Ga6IrY2 (space group C2/m, #12) | DFT (r2SCAN) | energy above hull 103 meV/atom | cohesive energy 4.23 eV/atom | states at Fermi level 0.41 per eV per atom | unenhanced Sommerfeld coefficient 8.64 mJ/(mol K²) | density 7.92 g/cm³ | formation energy with spin-orbit coupling -0.628 eV/atom
Ag2IrBa8 (space group C2/m, #12) | r2SCAN+rVV10 | energy above hull 52 meV/atom | cohesive energy 3.02 eV/atom | states at Fermi level 0.66 per eV per atom | unenhanced Sommerfeld coefficient 17.2 mJ/(mol K²) | density 4.56 g/cm³ | formation energy with spin-orbit coupling -0.126 eV/atom
Sc6As5Se (space group C2/m, #12) | DFT (r2SCAN) | energy above hull 0.0 meV/atom | cohesive energy 5.09 eV/atom | states at Fermi level 0.19 per eV per atom | unenhanced Sommerfeld coefficient 5.3 mJ/(mol K²) | density 4.89 g/cm³
Al5Mo (space group R-3c, #167) | PBEsol+DMFT | electronic heat capacity coefficient γ 3.966 mJ/(mol K²)
Pd4SnSi3 (space group Pm) | DFT (r2SCAN) | energy above hull 48 meV/atom | cohesive energy 4.67 eV/atom | states at Fermi level 0.26 per eV per atom | unenhanced Sommerfeld coefficient 4.88 mJ/(mol K²) | density 8.15 g/cm³ | formation energy with spin-orbit coupling -0.461 eV/atom
Ga5Co6Ge (space group Cmmm, #65) | PBEsol+DMFT | electronic heat capacity coefficient γ 53.20 mJ/(mol K²)
Sc3SnTe2 (space group C2/m) | r2SCAN+rVV10 | energy above hull 27 meV/atom | cohesive energy 4.67 eV/atom | states at Fermi level 0.38 per eV per atom | unenhanced Sommerfeld coefficient 5.34 mJ/(mol K²) | density 5.56 g/cm³ | formation energy with spin-orbit coupling -1.150 eV/atom
C12H6MnN2O4 (space group C2/c) | r2SCAN+rVV10 | isochoric heat capacity (50 K) 50 J/(mol K) | isochoric heat capacity (100 K) 108 J/(mol K) | isochoric heat capacity (200 K) 188 J/(mol K) | isochoric heat capacity (298 K) 258 J/(mol K) | isochoric heat capacity (600 K) 418 J/(mol K) | isochoric heat capacity (1000 K) 512 J/(mol K)
Lu5Si3C (space group P63/mcm) | DFT (r2SCAN) | energy above hull 29 meV/atom | cohesive energy 5.53 eV/atom | states at Fermi level 0.59 per eV per atom | unenhanced Sommerfeld coefficient 12.51 mJ/(mol K²) | density 8.94 g/cm³
BaAs (space group P-62m, #189) | r2SCAN+rVV10 | isochoric heat capacity (50 K) 26.2 J/(mol K) | isochoric heat capacity (100 K) 40.8 J/(mol K) | isochoric heat capacity (200 K) 47.2 J/(mol K) | isochoric heat capacity (298 K) 48.6 J/(mol K) | isochoric heat capacity (600 K) 49.6 J/(mol K) | isochoric heat capacity (1000 K) 49.8 J/(mol K)
Mo4NbSc (space group F-43m, #216) | DFT (r2SCAN) | energy above hull 54 meV/atom | cohesive energy 5.50 eV/atom | states at Fermi level 0.45 per eV per atom | unenhanced Sommerfeld coefficient 6.30 mJ/(mol K²) | density 8.24 g/cm³
Sn4SbAs5 (space group I4/mmm, #139) | DFT (r2SCAN) | energy above hull 43 meV/atom | cohesive energy 3.01 eV/atom | states at Fermi level 0.35 per eV per atom | unenhanced Sommerfeld coefficient 8.2 mJ/(mol K²) | density 6.74 g/cm³ | formation energy with spin-orbit coupling -0.014 eV/atom
Fe4NbB2, thin (100)-oriented layer, thickness: approx. 8 Å, indexing: ordered cell, substitution: Os for outermost Fe | PBEsol+DMFT | electronic heat capacity coefficient γ 24.808 mJ/(mol K²)
CrTi5N6 (space group C2/m, #12) | PBEsol+DMFT (remark: not the ground state) | electronic heat capacity coefficient γ 32.81 mJ/(mol K²)
InLa5 (space group P-62m, #189) | DFT (r2SCAN) | energy above hull 54 meV/atom | cohesive energy 3.88 eV/atom | states at Fermi level 1.50 per eV per atom | unenhanced Sommerfeld coefficient 21.12 mJ/(mol K²) | density 6.60 g/cm³
IrBa4SI2 (space group P2/m, #10) | r2SCAN+rVV10 | energy above hull 0.0 meV/atom | cohesive energy 4.33 eV/atom | states at Fermi level 0.45 per eV per atom | unenhanced Sommerfeld coefficient 8.56 mJ/(mol K²) | density 5.67 g/cm³ | formation energy with spin-orbit coupling -1.498 eV/atom
Eu4RbF10 (space group I4/mmm, #139) | DFT (r2SCAN) | energy above hull 0.0 meV/atom | cohesive energy 5.23 eV/atom | states at Fermi level 1.08 per eV per atom | unenhanced Sommerfeld coefficient 38.1 mJ/(mol K²) | density 5.81 g/cm³
Ga14InMg (space group Amm2, #38) | DFT (r2SCAN) | energy above hull 126 meV/atom | cohesive energy 2.64 eV/atom | states at Fermi level 0.39 per eV per atom | unenhanced Sommerfeld coefficient 14.9 mJ/(mol K²) | density 6.14 g/cm³
In2CuHf (space group P4/mmm, #123) | DFT (r2SCAN) | energy above hull 65 meV/atom | cohesive energy 3.92 eV/atom | states at Fermi level 0.31 per eV per atom | unenhanced Sommerfeld coefficient 2.96 mJ/(mol K²) | density 10.28 g/cm³ | formation energy with spin-orbit coupling -0.158 eV/atom
Zn3NiSr (space group Cmcm, #63) | DFT (r2SCAN) | energy above hull 64 meV/atom | cohesive energy 2.37 eV/atom | states at Fermi level 0.47 per eV per atom | unenhanced Sommerfeld coefficient 5.50 mJ/(mol K²) | density 6.24 g/cm³
double perovskite TiZnGd2O6 | DFT (r2SCAN) | isochoric heat capacity (50 K) 35 J/(mol K) | isochoric heat capacity (100 K) 87 J/(mol K) | isochoric heat capacity (200 K) 163 J/(mol K) | isochoric heat capacity (298 K) 200 J/(mol K) | isochoric heat capacity (600 K) 235 J/(mol K) | isochoric heat capacity (1000 K) 244 J/(mol K)
fluorite CaF2 | DFT-PBEsol | lowest optical phonon at the zone centre (negative if imaginary) 250.3 cm⁻¹ | mean linear thermal expansion coefficient at 300 K 18.98 10⁻⁶/K | mean Grüneisen parameter at 300 K 1.808 | heat capacity at constant pressure at 300 K 67.77 J/(mol K) | entropy at 298.15 K 69.60 J/(mol K) [expt.: linear thermal expansion coefficient = 18.9 10⁻⁶/K (Kodak Irtran 3), Grüneisen parameter = 1.7 (derived from expansion, compressibility and heat capacity), heat capacity = 68.7 J/(mol K) (fluorspar, 303 K), standard entropy = 68.87 J/(mol K) (fluorite, 298 K)]
a-W50Ti10B40 (at.%) | DFT (r2SCAN) (remark: a learned potential made the glass) | states at Fermi level 0.40 per eV per atom | bare Sommerfeld coefficient 1.14 ×10⁻⁴ k_B/K per atom
SnPd6Hf (space group P4/mmm, #123) | DFT (r2SCAN) | energy above hull 0.0 meV/atom | cohesive energy 4.98 eV/atom | states at Fermi level 0.19 per eV per atom | unenhanced Sommerfeld coefficient 3.52 mJ/(mol K²) | density 12.21 g/cm³ | formation energy with spin-orbit coupling -0.696 eV/atom